Simulation summary

Task: estimate the DFT-PBEsol result for zinc-blende SiGe.
Answer: unit cell volume 169.9 Å³ and number of formula units Z 4

Q: What does DFT-r2SCAN give for ordered Hf0.25Zr0.75Zn (P4/mmm, #123)?
A: The unit cell volume (8 atoms) is 145.3 Å³.

Task: estimate the r2SCAN+rVV10 result for BiPa2S6 (P-3).
Answer: unit cell volume (Z = 2) 384.7 Å³

Task: estimate the DFT-PBE result for HfNbO4 (Pc, #7).
Answer: unit cell volume (Z = 2) 132.9 Å³ and volume per atom 11.07 Å³

Q: What does DFT-PBEsol give for ScAgSe2 (R3m, #160)?
A: The cell volume V (hexagonal axes, 12 atoms) is 274.8 Å³.

Task: estimate the DFT-r2SCAN result for Rb2PbCeO4 (P2/m, #10).
Answer: unit cell volume 151.4 Å³ and number of formula units Z 1

Q: What does r2SCAN+U give for CaDyV2O6 (P1, #1)?
A: The unit cell volume is 219.6 Å³ and the number of formula units Z is 2.

Task: estimate the DFT-r2SCAN result for Hf3PtC2 (P21/m, #11).
Answer: volume of the conventional unit cell 175.0 Å³ and number of atoms in the cell 12

Q: What does DFT-r2SCAN give for Ag7Zn2Ga2 (Imm2)?
A: The unit cell volume (Z = 2) is 367.1 Å³.

Task: estimate the PET-MAD-S 1.6 (machine-learned potential) result for ordered PbMgS1.5Se0.5 (Pmm2, #25).
Answer: unit cell volume 235.9 Å³ and number of atoms in the cell 8

Task: estimate the DFT-PBEsol result for Sr4Au4AsPBi2 (P3m1, #156).
Answer: unit cell volume 315.9 Å³ and number of formula units Z 1

Task: estimate the r2SCANh result for NaInO2 (R-3m, #166).
Answer: unit cell volume (hexagonal axes) 147.1 Å³, number of formula units Z 3 and volume per atom 12.26 Å³

Q: What does MACE-MPA-0 (machine-learned potential) give for Mn3Ga (P63/mmc, #194) (remark: not the ground state)?
A: The unit cell volume is 99.75 Å³, the number of atoms in the cell is 8 and the volume per atom is 12.47 Å³.

Task: estimate the DFT-r2SCAN result for Ti4TaN5 (Immm).
Answer: unit cell volume (20 atoms) 194.6 Å³

Task: estimate the PET-OMAD-S (machine-learned potential) result for LiTiRh2 (Fm-3m, #225).
Answer: unit-cell volume 208.3 Å³ and number of formula units Z 4

Q: What does DFT-r2SCAN give for NiTi2NbN5 (Cmcm, #63)?
A: The unit cell volume (36 atoms) is 349.9 Å³ and the volume per atom is 9.720 Å³.